First-principles data

DFT (r2SCAN) gives a (001)-oriented surface of Sr4Ru3O10 (#64) (3 O termination above Sr4Ru3O4) a work function of 4.02 eV.
DFT (r2SCAN) predicts that La2ZnIn3 (Fmmm) has an energy width ΔE of the hyperbolic window of 0.00 eV and a mean ε2 over 800–2500 nm (interband only, no Drude term) of 24.
r²SCAN with spin–orbit coupling predicts that hole transport in YAgSeS (#4) has a Seebeck coefficient at 300 K and a carrier concentration of 1e+18 cm⁻³ of 424 uV/K, a Seebeck coefficient at 300 K and a carrier concentration of 1e+19 cm⁻³ of 232 uV/K, a Seebeck coefficient at 300 K and a carrier concentration of 1e+20 cm⁻³ of 81 uV/K and a Seebeck coefficient at 300 K and a carrier concentration of 1e+21 cm⁻³ of 34 uV/K.
DFT (r2SCAN) predicts that La3SnO6 (#148) (remark: has imaginary modes) has a high-frequency dielectric constant ε∞ of 4.31, an index of refraction of 2.08, a birefringence δ of 0.043, a below-bandgap Fresnel reflectance of 0.122, an electronic polarizability of 21.9 Å³ per formula unit and a highest polar LO phonon frequency of 565 cm^-1.
DFT (r2SCAN) gives Ba2MgPd3As4 (#115) an elastic constant C11 of 126 GPa, an elastic constant C12 of 50.3 GPa, an elastic constant C13 of 56.7 GPa, an elastic constant C33 of 111 GPa, an elastic constant C44 of 48.0 GPa and an elastic constant C66 of 27.4 GPa.
DFT (PBEsol) predicts that zinc-blende GaSb (F-43m) (+3% biaxial strain in the (110) plane) has a strain energy Es of 16.71 meV atom⁻¹ and an average in-plane stress (tensile positive) of 3.043 GPa.
hybrid DFT (HSE06) predicts that Ba4AuI2Br (#10) has a calculated VBM–CBM gap of 0.00 eV.
DFT (r2SCAN) gives YIrP (#198) an abs. cross section per particle volume (small sphere in water, 400–700 nm) of 13 μm²/μm³ and an abs. cross section per particle volume (small sphere in water, 700–1350 nm) of 4.6 μm²/μm³.
r²SCAN+rVV10 predicts that GaTeSe2 (P1) has an electron effective mass m* of 0.48 m₀.
DFT (r2SCAN) gives Ti2MoC2 (#12) a formation energy per atom of -0.66 eV atom⁻¹.
DFT (r2SCAN) gives WPt6Ag (#123) (remark: metallic, and in good metals electrons carry most of the heat) a Pugh's ductility index (B/G) of 2.88, a longitudinal wave speed cL of 4.32 km s⁻¹, a transverse speed of sound of 2.10 km s⁻¹, a Debye velocity of 2.36 km s⁻¹, a Debye temperature of 283 K and a κL,min of 0.77 W/m·K.
DFT (r2SCAN) gives Ca2Ni2GeSi (#99) a DOS at EF of 0.67 per eV per atom.
r²SCAN+rVV10 gives HgHfS2 (#160) a volume of 24.7 Å³/atom.
vdW-DF3-opt2 predicts that Y3Sc3CuSi2 (#189) has a volume of 22.0 Å³/atom.
DFT (r2SCAN) gives Li5NbO4 (#11) (no spin) a density of 3.51 g/cm³ and an atomisation energy per atom of 4.73 eV atom⁻¹.
DFT (r2SCAN) gives Hf2FeCoIr2In2 (#115) a volume of 16.4 Å³/atom.